Calculated properties

When Ir₂WTe₆ (R3m) is calculated with r2SCAN+rVV10, the unit cell volume (hexagonal axes, 81 atoms) is 2036 Å³. When MoTe₄Br (P1̄) is calculated with r2SCAN+rVV10, the cell volume is 366.5 Å³ and the number of formula units Z is 2. When Ta₄Nb₅Rh₂ (C2/m) is calculated with r2SCAN, the unit cell volume is 378.0 Å³ and the number of formula units Z is 2. We ran MACE-MPA-0+D3(BJ) (machine-learned potential) on AlGa₃SeS₃ (P3m1) and found that its unit cell volume (8 atoms) is 182.6 Å³ and its volume per atom is 22.83 Å³. When LiAgO₂ (C2/m) is calculated with PBEsol, the volume of the conventional unit cell (Z = 2) is 85.68 Å³. When IrCu2Ag (P4mm) is calculated with r2SCAN, the unit cell volume (Z = 20) is 1084 Å³ and the volume per atom is 13.55 Å³. When In₄Al₂N₃As₃ (P3m1) is calculated with PBEsol, the unit cell volume is 233.9 Å³, the number of atoms in the cell is 12 and the volume per atom is 19.49 Å³. When PbNb₂GaSb₂ (P4̄m2) is calculated with rev-vdW-DF2, the cell volume (6 atoms) is 130.7 Å³. When ordered Cd₀.₇₅Hg₀.₂₅S (P4̄3m) is calculated with PBEsol, the cell volume (8 atoms) is 199.9 Å³ and the volume per atom is 24.98 Å³. When Fe2SbO (Imma) is calculated with PBEsol, the cell volume (Z = 4) is 244.9 Å³ and the volume per atom is 15.30 Å³. When BaMgF₄ (Cmc2₁) is calculated with vdW-DF3-opt2, the cell volume (24 atoms) is 349.7 Å³. We ran r2SCAN+D4 on alpha-BaZn₂As₂ and found that its unit cell volume is 457.6 Å³ and its number of formula units Z is 4. We ran r2SCAN on Ag2CdBr2I2 (P1) and found that its unit cell volume (Z = 1) is 245.8 Å³. We ran r2SCAN on Ba₂ZrSbO₆ (R3) and found that its conventional cell volume (hexagonal axes, 60 atoms) is 907.8 Å³. When Ga₂Al₂PAs₃ (P3m1) is calculated with PBEsol, the cell volume is 176.9 Å³ and the number of formula units Z is 1. When Cs₃RbAu₇Sn₂ (R3m) is calculated with PBEsol, the volume of the conventional unit cell (hexagonal axes) is 1186 Å³ and the number of formula units Z is 3. When Mg₃Pd₄As (C2/m) is calculated with r2SCAN, the unit cell volume is 249.4 Å³ and the number of formula units Z is 2. We ran PBEsol+D3(BJ) on CdZn₄S₄Te (R3m) and found that its unit cell volume (hexagonal axes) is 645.8 Å³ and its number of formula units Z is 3. When Ca₃Al₂Sn₄ (C2/m) is calculated with r2SCAN, the cell volume V is 486.9 Å³, the number of formula units Z is 2 and the volume per atom is 27.05 Å³. When PdNiCuSi (I4̄m2) is calculated with rMS-RPBEl, the volume of the conventional unit cell (Z = 2) is 96.24 Å³. We ran revPBE on MoRu2Al (Fm-3m) and found that its cell volume V is 231.2 Å³ and its number of atoms in the cell is 16. When KAgSe (Cmcm) is calculated with r2SCAN+rVV10, the unit cell volume (Z = 4) is 338.6 Å³ and the volume per atom is 28.22 Å³. We ran PET-OMAD-S+D3(BJ) (machine-learned potential) on WO₂ (R3m) and found that its volume of the conventional unit cell (hexagonal axes, 9 atoms) is 101.6 Å³. When Ga2SbTeSe3 (Cm) is calculated with HSE06, the volume of the unit cell (14 atoms) is 392.8 Å³ and the volume per atom is 28.05 Å³.